Simulation summary

Formula & Space group & Method & Result \\
\hline
Ta2V2WCr & P4mm & HISS & volume of the conventional unit cell 88.97 Å³; number of formula units Z 1; volume per atom 14.83 Å³ \\
BaSrAg2Sb2Se6 & Pm & MS1 & volume of the conventional unit cell (12 atoms) 333.5 Å³ \\
3C-gallium phosphide & - & GGA-PBE & volume of the conventional unit cell (8 atoms) 170.4 Å³ \\
HfTi3Si8 & Amm2 & PET-OMat-S (machine-learned potential) & volume of the conventional unit cell 358.1 Å³; number of formula units Z 2 \\